{"compound": "V₂Fe₃CoGa₂", "space_group": "R3m", "method": "MACE-MPA-0 (machine-learned potential)", "unit cell volume (hexagonal axes, Z = 3) [Å³]": 285.4}